{"formula": "cubic BN", "xc": "DFT-r2SCAN", "n": 2.111, "expt.": "refractive index = 2.117 (zincblende, nominally at 540-590 nm)"}
{"formula": "P", "sg": "Pa-3", "case": "at 1.5 GPa", "xc": "HSEsol", "computed band gap [eV]": 0.0, "expt.": "P (black phosphorus) at ambient pressure: band gap = 0.3 eV (layered)"}
{"formula": "cubic YPtSb", "sg": "F-43m", "case": "O substituting for Sb (OSb)", "xc": "r2SCAN with HSE06 band edges", "transition level ε(0/-) measured from the VBM [eV]": 0.23, "transition level ε(0/-) measured down from the CBM [eV]": 0.56}
{"formula": "Rb3Ca2Br2Cl5", "sg": "I4/mmm", "xc": "r2SCAN+rVV10", "E_hull [meV per atom]": 10, "crystal binding energy relative to isolated atoms [eV/atom]": 3.84, "D_calc [g/cm3]": 2.87}
{"formula": "tetragonal Cu2MgO4", "sg": "I41/a", "case": "N substituting for O (NO), in equilibrium with the host's decomposition products", "xc": "r2SCAN with HSE06 band edges", "defect formation energy ΔHD,q (q = +1, EF = EV) [eV]": 3.31, "defect formation energy ΔHD,q (q = 0, EF = EV) [eV]": 5.08, "defect formation energy ΔHD,q (q = -1, EF = EV) [eV]": 7.25}
{"formula": "a-LaAlOxNy (La:Al = 82:18, O:N = 78:22)", "xc": "DFT-r2SCAN", "remark": "a learned potential made the glass", "static dielectric constant": 26.542}
{"formula": "Cu2NiO3", "sg": "Pmmn", "xc": "DFT-HSE06", "computed minimum direct band gap [eV]": 3.42}
{"formula": "triclinic Li2C2N8·2H2O", "sg": "P-1", "xc": "r2SCAN+rVV10", "occupation n_1s per H atom": 0.4, "hydrogen 1s band centre (filled states only, valence band top at zero) [eV]": -6.54}